DFT results

hexagonal Ba3LaTi4O12 (space group #194); r²SCAN+DMFT at 600 K with no U on the anions, paramagnetic; energy of the lowest plasmon by DMFT, for the best-conducting or the mean polarisation 1.07 eV